Y2SnGe (Amm2), periodic 1/1 multilayer | HSE06 hybrid DFT | calculated E_gap: 0.00 eV
BaCaSb4 (Pm) | r2SCAN+rVV10 | C11: 53.1 GPa | C12: 27.9 GPa | C13: 22.8 GPa | C22: 76.6 GPa | C23: 27.6 GPa | C33: 52.0 GPa
Ti2Ni-type Hf2Co | r2SCAN meta-GGA | R(450 nm): 54 % | R(550 nm): 54 % | R(633 nm): 55 % | R(650 nm): 54 %
AgGe2TeSe2 (Cmc21) | r2SCAN+rVV10 | C_abs/V of a small sphere in water (400–700 nm): 5.9 μm²/μm³ | C_abs/V of a small sphere in water (700–1350 nm): 8.1 μm²/μm³
Sr2AmO4 (Pbam) | r2SCAN shifted to the HSE06 gap | a-axis refractive index at 589 nm: 1.94 | refractive index along the b axis at 589 nm: 2.00 | refractive index for 589 nm light polarised parallel to the c-axis: 2.00
K2Se (Pnma) | r2SCAN+rVV10 shifted to the HSE06 gap | long-wavelength refractive index: 1.90 | optical dielectric constant: 3.60 | real part of the complex refractive index at 589 nm: 1.99 | birefringence Δn at long wavelengths: 0.017 | birefringence at 589 nm: 0.021 | νd: 11
MnGa2WO8 (Cmmm) | r2SCAN+U and HSE06 | wavenumber of the highest-lying longitudinal polar phonon: 840 cm-1
Ca3RhIn3Ge2 (P-62m), (10-10) surface, 12.7 Å film | r2SCAN+D3(BJ) | density of states N(E) averaged over approximately EF ± 0.2 eV: 0.625 states/eV per atom
Hf5ZrN5 (C2/m), (201) surface | r2SCAN meta-GGA | surface energy: 2.04 J/m^2
Ba2VS3F2 (Pnma), T = 600 K | r2SCAN meta-GGA | median mean free path Λ of thermal energy carriers: 17 nm | v_median of heat-carrying phonons: 2.1 km s⁻¹ | median phonon lifetime (heat-carrying modes): 6.0 ps
Al4C2SeS (I-4), holes | HSE06+SOC | maximum PF/τ at 300 K with a Seebeck coefficient of at least 100 μV/K in magnitude: 23 ×10¹⁰ W/(m K² s)
Be2Ge2AsP3 (C2), (210) face | r2SCAN+rVV10 | surface energy: 1.27 J/m^2